Calculated properties

Rb₃KGa₄O₈ (P2₁/c) | r²SCAN+rVV10 | cell volume V (64 atoms) 1005 Å³